First-principles data

1. Nb₂AuGa (space group P4/mmm): r2SCAN ε_2^inter(3 eV) 15, ε_2^inter(5 eV) 13
2. Ba₂Ca₂P₂O (space group I4/mmm), at 300 K: r²SCAN+rVV10 size of cubic forces relative to harmonic forces in per cent for classical thermal motion 16, 100 × τ_4ph⁻¹/τ_total⁻¹ for heat-carrying modes 9, Wigner coherence term as a percentage of total κ_L 4
3. LaY₄Al₅ (space group P4/mmm): r2SCAN shear modulus of elasticity 36.4 GPa, Young's modulus 91.5 GPa, Poisson ratio (ν) 0.26, density 4.32 g/cm3, modulus of hydrostatic compression 62.4 GPa, elastic anisotropy (universal index) 3.3
4. SrRu₃Sn₆ (space group Cmcm): r2SCAN heat of formation -0.3 eV/atom
5. CuTi₂O₂(PO₄)₂ (space group P2₁/c): r²SCAN and HSE06 highest polar LO phonon frequency 1231 cm-1
6. C₁₅H₁₀N₄O₂ (space group P-1): r²SCAN+rVV10 heat of formation -0.1 eV/atom
7. Ba₂Sn (space group I4/mmm): vdW-DF2 (remark: without LO-TO splitting) top zone-centre optical mode 82 cm-1
8. MnFe₃Nb₈O₂₄ (space group P1): r²SCAN+U net spin moment 0.2 μ_B/atom
9. Sr2CdO3 (space group Imm2), neutral Cd interstitial, 30-atom cell: PBEsol0 theoretical largest E_g near the Fermi energy 2.055 eV, theoretical HOMO-LUMO energy gap ΔE_HL 2.055 eV
10. ZrZnGaAl (space group Pmmm): r2SCAN interband ε_2 averaged over 800–2500 nm 11
11. Cs(C2HO4)(C2H2O4)·2H2O (space group P-1): r²SCAN+rVV10 shifted to the HSE06 gap refractive index n at 30° from [100] (λ = 589 nm) 1.50, n (λ = 589 nm, E at 13° to c) 1.59, n (λ = 589 nm, E at 36° to b) 1.67
12. NiRh₆Ga (space group C2/m): r2SCAN C44 143 GPa, C55 98.3 GPa, C66 144 GPa, C15 -31.4 GPa, C25 -2.9 GPa, C35 38.0 GPa